DFT results

compound & symmetry & functional & remark & result \\
\hline
rhombohedral GePbTe$_2$ & R3m & r2SCAN+rVV10 & - & total spin moment per formula unit 0.00 μB \\
cubic AlPaRu$_2$ & Fm$\bar{3}$m & r²SCAN & - & total magnetic moment per formula unit 0.00 μB \\
monoclinic CoF$_{11}$LiTi$_2$ & C2/m & r²SCAN & another spin order may be lower & total spin moment 3.0 μB per formula unit \\
orthorhombic B$_5$Ir$_2$Mo$_2$Pt & Imm2 & r²SCAN & - & total spin moment per formula unit 0.00 μB \\
CuMgCrTe3 & P3m1 & r2SCAN+rVV10 & the magnetic order is undecided & net moment 3.03 μB/formula unit \\
Co2Pt3Ni3 & Pmmm & GGA-PBEsol & - & total spin moment 6.91 μB/formula unit \\
cubic CoIr & Pm$\bar{3}$m & HSE & not the ground state & magnetic moment per formula unit 3.49 μB \\
monoclinic AgCl$_8$K$_2$Np & P2/m & r2SCAN+U & - & total spin moment 2.00 μB per formula unit \\
cubic FeMnTi$_2$ & Fm$\bar{3}$m & rev-vdW-DF2+SOC & - & net magnetic moment 0.44 μB per formula unit \\
low quartz (O$_2$Si) & - & r²SCAN & - & magnetic moment 0.00 μB/formula unit \\
monoclinic BrH$_2$HoO$_2$ & P2$_1$/m & HSE06+D3 & 4f moments left out & magnetic moment 0.00 μB/formula unit \\
Sr2Nb2O7 & Cmc21 & r²SCAN & - & net magnetic moment per f.u. 0.00 Bohr magnetons \\